Computed values

With PET-OMat-S (machine-learned potential), we obtain for Ti$_{\mathrm{Te}}$ (q = 0) in TiWS$_{2}$Te$_{2}$ (space group P$\bar{6}$m2) (24-atom cell, chemical potentials of the pure elements) (remark: doubtful: it includes the strain energy of another functional's geometry) a ΔE$_{f}$ of 0.56 eV. With PET-MAD-S 1.6 (machine-learned potential), we obtain for Ir$_{\mathrm{Al}}$ (q = 0) in Al$_{2}$IrMg (space group Fm$\bar{3}$m) (32-atom cell, chemical potentials of the pure elements) a ΔE$_{f}$ of 0.84 eV. Calculations on a neutral Si vacancy in LiBeSi3N5 (space group P21) (Si-rich) with DFT (r2SCAN) yield a ΔE$_{f}$ of 9.53 eV. With PET-OMat-S (machine-learned potential), we obtain for V$_{\mathrm{Te}}$ (q = 0) in Mo$_{3}$TaS$_{6}$Te$_{2}$ (space group P$\bar{6}$m2) (36-atom cell, chemical potentials of the pure elements) (remark: doubtful: it includes the strain energy of another functional's geometry) a ΔE$_{f}$ of 1.32 eV. Calculations on V$_{\mathrm{Si}}$ (q = 0) in Na$_{2}$Si$_{3}$O$_{7}$ (disodium trisilicate) (space group C2/c) (Si-rich growth conditions) with DFT (r2SCAN) yield a ΔE$_{f}$ of 11.78 eV. Calculations on a neutral Ti vacancy in TiSi (space group Cmmm) (32-atom cell, Si-rich) with DFT (r2SCAN) yield a ΔE$_{f}$ of 0.54 eV. Calculations on H$_{\mathrm{i}}$ (q = 0) in Zn$_{2}$SrSb$_{2}$ (space group P$\bar{3}$m1) (30-atom cell, chemical potentials of the pure elements) with MACE-MPA-0 (machine-learned potential) yield a ΔE$_{f}$ of 0.84 eV. With SevenNet-0+D3(BJ) (machine-learned potential), we obtain for V$_{\mathrm{S}}$ (q = 0) (site 5 of 6) in MoWS$_{3}$Te (space group P3m1) (36-atom cell, chemical potentials of the pure elements) a ΔE$_{f}$ of 3.54 eV. With SevenNet-0 (machine-learned potential), we obtain for V$_{\mathrm{As}}$ (q = 0) (site 1 of 5) in Al$_{5}$Ga$_{2}$P$_{2}$As$_{5}$ (space group Cm) (42-atom cell, chemical potentials of the pure elements) a ΔE$_{f}$ of 3.41 eV. With MACE-MPA-0 (machine-learned potential), we obtain for V$_{\mathrm{O}}$ (q = 0) in GeO$_{2}$ (germanium oxide) (space group P4$_{3}$2$_{1}$2) (O-rich case, periodic cell with 24 atoms) a ΔE$_{f}$ of 3.58 eV. Calculations on Nb$_{\mathrm{W}}$ (q = 0) in WNbS$_{4}$ (space group P$\bar{6}$m2) (24-atom cell, chemical potentials of the pure elements) with PET-OMAD-S (machine-learned potential) (remark: doubtful: it includes the strain energy of another functional's geometry) yield a ΔE$_{f}$ of -1.00 eV. With DFT (PBE), we obtain for V$_{\mathrm{Zn}}$ (q = 0) (site 3 of 3) in Zn$_{3}$HgMgS$_{5}$ (space group Cm) (30-atom cell, chemical potentials of the pure elements) a ΔE$_{f}$ of 3.80 eV. With PBE+D3, we obtain for V$_{\mathrm{Te}}$ (q = 0) (site 4 of 9) in InBi$_{4}$SbTe$_{9}$ (space group P1) (30-atom cell, chemical potentials of the pure elements) (remark: doubtful: it includes the strain energy of another functional's geometry) a ΔE$_{f}$ of 1.36 eV. With SevenNet-0+D3(BJ) (machine-learned potential), we obtain for B$_{\mathrm{i}}$ (q = 0) in GaBSb$_{2}$ (space group P$\bar{4}$m2) (64-atom cell, chemical potentials of the pure elements) a ΔE$_{f}$ of 2.07 eV. With rev-vdW-DF2, we obtain for V$_{\mathrm{S}}$ (q = 0) (next to 2 Pt and 1 Sn) in PtSnSSe$_{3}$ (space group Pm) (24-atom cell, chemical potentials of the pure elements) a ΔE$_{f}$ of 2.00 eV. Calculations on V$_{\mathrm{Ir}}$ (q = 0) in Pt$_{3}$IrSi$_{4}$ (space group Pm) (32-atom cell, chemical potentials of the pure elements) with DFT (r2SCAN) yield a ΔE$_{f}$ of 2.12 eV. With DFT (PBEsol), we obtain for a neutral Sc vacancy (site 3 of 3) in Sc3InAl2N6 (space group P3m1) (48-atom cell, from the pure elements) a ΔE$_{f}$ of 9.14 eV. Calculations on V$_{\mathrm{Bi}}$ (q = 0) in BiNaAsBr (space group R3m) (28-atom cell, chemical potentials of the pure elements) with SevenNet-0 (machine-learned potential) (remark: doubtful: it includes the strain energy of another functional's geometry) yield a ΔE$_{f}$ of 1.55 eV. Calculations on a neutral W-on-Mo antisite (site 2 of 2) in NbWMo2S8 (space group Pmm2) (24-atom cell, from the pure elements) with rev-vdW-DF2 yield a ΔE$_{f}$ of 0.21 eV. With DFT (PBEsol), we obtain for Tl$_{\mathrm{Ga}}$ (q = 0) in GaTlZnO$_{4}$ (space group R3m) (28-atom cell, chemical potentials of the pure elements) a ΔE$_{f}$ of 3.69 eV. Calculations on V$_{\mathrm{In}}$ (q = 0) in SnInAg$_{6}$ (space group P4/mmm) (32-atom cell, chemical potentials of the pure elements) with DFT (r2SCAN) yield a ΔE$_{f}$ of 0.83 eV. With DFT (PBE), we obtain for a neutral In vacancy in InBTeF4 (space group F-43m) (28-atom cell, from the pure elements) a ΔE$_{f}$ of 2.59 eV. With DFT (PBEsol), we obtain for a neutral Al vacancy (site 1 of 3) in Ti6GaAl5 (space group C2/m) (36-atom cell, from the pure elements) a ΔE$_{f}$ of 2.77 eV. With DFT (PBE), we obtain for a neutral In-on-P antisite (next to 3 Al and 1 In) in In3AlP2Sb2 (space group R3m) (32-atom cell, from the pure elements) (remark: doubtful: it includes the strain energy of another functional's geometry) a ΔE$_{f}$ of 1.99 eV. Calculations on V$_{\mathrm{Sc}}$ (q = 0) (site 2 of 2) in AlGaSc$_{2}$O$_{6}$ (space group R3) (40-atom cell, chemical potentials of the pure elements) with DFT (PBEsol) yield a ΔE$_{f}$ of 12.80 eV. With DFT (PBEsol), we obtain for V$_{\mathrm{I}}$ (q = 0) in a sheet of BaBrI (36-atom cell, chemical potentials of the pure elements) a ΔE$_{f}$ of 3.62 eV. With WC, we obtain for Se$_{\mathrm{Pb}}$ (q = 0) (site 1 of 2) in Pb$_{3}$Se$_{2}$Te (space group Immm) (30-atom cell, chemical potentials of the pure elements) (remark: doubtful: it includes the strain energy of another functional's geometry) a ΔE$_{f}$ of 2.01 eV. Calculations on V$_{\mathrm{N}}$ (q = 0) (site 3 of 4) in Ge$_{2}$SiN$_{4}$ (space group Cc) (28-atom cell, chemical potentials of the pure elements) with DFT (PBEsol) (remark: doubtful) yield a ΔE$_{f}$ of 3.37 eV. Calculations on V$_{\mathrm{La}}$ (q = 0) in Rh$_{3}$LaB$_{2}$ (space group P6/mmm) (36-atom cell, chemical potentials of the pure elements) with DFT (PBEsol) yield a ΔE$_{f}$ of 3.03 eV. With PET-OMat-S (machine-learned potential), we obtain for V$_{\mathrm{Al}}$ (q = 0) (10-fold site) in Al$_{4}$CuPt (space group R$\bar{3}$m) (24-atom cell, chemical potentials of the pure elements) a ΔE$_{f}$ of 2.15 eV. Calculations on V$_{\mathrm{S}}$ (q = 0) in Sc$_{2}$LaS$_{4}$I (space group P4/mmm) (32-atom cell, chemical potentials of the pure elements) with SevenNet-l3i5 (machine-learned potential) yield a ΔE$_{f}$ of 2.21 eV. With DFT (PBEsol), we obtain for H$_{\mathrm{i}}$ (q = 0) in zincblende cadmium monoxide (O-rich case, periodic cell with 32 atoms) (remark: doubtful) a ΔE$_{f}$ of -0.50 eV.